crystal & symmetry & functional & result \\
\hline
Au₃Cu₇ & C2/m, #12 & PET-MAD-S 1.6 (machine-learned potential) & E_f -0.03 eV per atom \\
PdAg & I4₁/amd, #141 & r²SCAN & real part of the dielectric constant at a wavelength of 633 nm -7.4; optical dielectric constant (imaginary part, 633 nm) 21 \\